{"formula": "amorphous Ta1O2.14N0.24 on GaN", "xc": "r2SCAN with hybrid band edges", "remark": "a learned potential made the glass", "valence band offset (VBO, hole barrier) [eV]": 0.538}
{"formula": "interface between crystalline tungsten mononitride and a-ZrO₂, interfacial oxygen 2 nm⁻²", "xc": "r2SCAN with HSE06 band edges", "remark": "a learned potential made the glass; doubtful", "Schottky barrier to the valence band [eV]": 3.863}
{"formula": "interface between Cr₃Lu and a-HfO₂", "xc": "r2SCAN with HSE06 band edges", "remark": "a learned potential made the glass; doubtful", "Schottky barrier to the valence band [eV]": 4.463}
{"formula": "lanthanum monogermanide/InGaP₂(001) stack", "xc": "r2SCAN with HSE06 band edges", "remark": "this method failed its lab check", "Schottky barrier to the valence band [eV]": 1.64}
{"formula": "interface between largely disordered NiZr and a-HfSiO₄", "xc": "r2SCAN with HSE06 band edges", "remark": "a learned potential made the glass; doubtful", "Schottky barrier to the valence band [eV]": 4.915}
{"formula": "interface between Mn₃Ir and a-HfO₂", "xc": "r2SCAN with HSE06 band edges", "remark": "a learned potential made the glass; doubtful", "Schottky barrier to the valence band [eV]": 3.644}
{"formula": "interface between crystalline MoZn and a-Al₂O₃, interfacial oxygen 2 nm⁻²", "xc": "r2SCAN with HSE06 band edges", "remark": "a learned potential made the glass; doubtful", "Schottky barrier to the valence band [eV]": 4.031}
{"formula": "gallium nitride–a-Ti₀.₆La₀.₄O₁.₈ interface", "xc": "r2SCAN with hybrid band edges", "remark": "a learned potential made the glass", "valence band offset (VBO, hole barrier) [eV]": 0.795}
{"formula": "interface between crystalline IrRu and a-Al₂O₃", "xc": "r2SCAN with HSE06 band edges", "remark": "a learned potential made the glass; doubtful", "Schottky barrier to the valence band [eV]": 3.586}
{"formula": "interface between Be₃Pt and a-HfO₂", "xc": "r2SCAN with HSE06 band edges", "remark": "a learned potential made the glass; doubtful", "Schottky barrier to the valence band [eV]": 4.18}
{"formula": "crystalline Ti on amorphous Al2O3 with 2 O/nm² between them", "xc": "r2SCAN with HSE06 band edges", "remark": "a learned potential made the glass; doubtful", "Schottky barrier to the valence band [eV]": 4.729}
{"formula": "interface between largely disordered Zr₃Ir and a-Al₂O₃, interfacial oxygen 7 nm⁻²", "xc": "r2SCAN with HSE06 band edges", "remark": "a learned potential made the glass; doubtful", "Schottky barrier to the valence band [eV]": 5.026}